With r2SCAN with spin–orbit coupling, we obtain for YScN2 [#166] (remark: The undoped crystal's own electrons and holes change the coefficient by 10 μV/K or more up to 10¹⁹ per cm³ at 600 K and up to 10¹⁹ at 900 K, and the second set's often at heavier doping and lower temperature too. Those values, of which some even have their sign reversed, hang on the gap, and on giving electrons and holes the same relaxation time. r2SCAN usually makes a gap too narrow. HSE06 gives these bands a gap of 0.94 eV) an intrinsic carrier density at 300 K of 5.9e+15 cm⁻³, an intrinsic carrier density at 600 K of 9.8e+17 cm⁻³ and an intrinsic carrier density at 900 K of 7.3e+18 cm⁻³.
Calculations on TiTa5Nb4 [P4/mmm] with DFT (r2SCAN) yield a shear elastic modulus of 48.0 GPa, a Young's modulus of 132 GPa, a Poisson's ratio σ of 0.38, a density of 12.2 g/cm3, a hydrostatic bulk modulus of 177 GPa and an elastic anisotropy index Aᵁ of 0.06.